Calculated properties

Calculations on tetragonal Cu₁₂NbTi₂ [I4/m, tetragonal] with PET-OMat-S (machine-learned potential) yield a unit cell volume (30 atoms) of 385.3 Å³. With r²SCAN, we obtain for monoclinic TlMg₅ [Cm, monoclinic] a unit cell volume of 841.3 Å³ and a number of atoms in the cell of 36. With EAM (force field), we obtain for B19 PtTi [Pmma, orthorhombic] a unit cell volume of 64.88 Å³ and a number of atoms in the cell of 4. Calculations on monoclinic B₆N₅As [Cm, monoclinic] with r²SCAN yield a unit cell volume of 170.0 Å³ and a number of atoms in the cell of 24. With PBEsol, we obtain for tetragonal CdLaIn₄ [P4/mmm, tetragonal] a unit cell volume (6 atoms) of 153.9 Å³. With MACE-MPA-0 (machine-learned potential), we obtain for antiperovskite Ca3SnO [Pm-3m] a unit cell volume of 115.5 Å³ and a number of atoms in the cell of 5. With SevenNet-l3i5 (machine-learned potential), we obtain for tetragonal HfTiCN [P4/mmm, tetragonal] a unit cell volume (Z = 1) of 44.94 Å³. Calculations on Sb2STe2 [P2/m] with rev-vdW-DF2 yield a unit cell volume of 302.6 Å³ and a number of formula units Z of 2. With PBEsol, we obtain for rhombohedral BiAuAsCl [R3m, rhombohedral] a unit cell volume (hexagonal axes) of 300.0 Å³ and a number of formula units Z of 3. With PBE+U, we obtain for orthorhombic Ag₃Gd₂CsSe₅ [Cmcm, orthorhombic] a unit cell volume (Z = 4) of 1208 Å³ and a volume per atom of 27.45 Å³. With LDA, we obtain for cubic PbRb₂ClF₆ [Fm3̄m, cubic] a unit cell volume (40 atoms) of 780.5 Å³. Calculations on orthorhombic PdNi₂Fe₂As₄ [Pmn2₁, orthorhombic] with r2SCAN+rVV10 yield a unit cell volume (36 atoms) of 509.8 Å³ and a volume per atom of 14.16 Å³. Calculations on ZrRuRhGa [F-43m] with revTPSS yield a unit cell volume of 242.9 Å³, a number of formula units Z of 4 and a volume per atom of 15.18 Å³. With PBEsol, we obtain for orthorhombic Ir₂Pd₃PtFe₂ [Pmmm, orthorhombic] a unit cell volume of 110.8 Å³ and a number of atoms in the cell of 8. With PBEsol, we obtain for orthorhombic MoW₅Ta₆ [Immm, orthorhombic] a unit cell volume of 395.5 Å³ and a number of atoms in the cell of 24. Calculations on monoclinic ordered Sc₀.₅In₀.₅N [C2, monoclinic] with PET-OMAD-S (machine-learned potential) yield a unit cell volume (24 atoms) of 285.2 Å³ and a volume per atom of 11.88 Å³. Calculations on trigonal Nb₂V₂CN [P3m1, trigonal] with MACE-MPA-0 (machine-learned potential) yield a unit cell volume (6 atoms) of 73.94 Å³ and a volume per atom of 12.32 Å³. Calculations on monoclinic KB₁₈N₂₁ [Pm, monoclinic] with r2SCAN+rVV10 yield a unit cell volume of 408.8 Å³, a number of atoms in the cell of 40 and a volume per atom of 10.22 Å³. Calculations on tetragonal PtLaGeN [P4/nmm, tetragonal] with PBEsol yield a unit cell volume (8 atoms) of 137.5 Å³. Calculations on GeBi2Se2Te2 [R3m] with LDA yield a unit cell volume (hexagonal axes, 21 atoms) of 593.6 Å³. Calculations on tetragonal AlGaCu₂S₄ [I4̄, tetragonal] with r²SCAN yield a unit cell volume of 295.3 Å³, a number of atoms in the cell of 16 and a volume per atom of 18.45 Å³. With r²SCAN, we obtain for rhombohedral SnTi₂BaO₆ [R3m, rhombohedral] a unit cell volume (hexagonal axes, 30 atoms) of 386.1 Å³ and a volume per atom of 12.87 Å³. Calculations on tetragonal CoMnGe [P4/nmm, tetragonal] with r²SCAN yield a unit cell volume (Z = 2) of 82.26 Å³. Calculations on Li16Zn8Al16Se37S2 [P1] with r2SCAN+rVV10 yield a unit cell volume (Z = 1) of 1789 Å³ and a volume per atom of 22.64 Å³.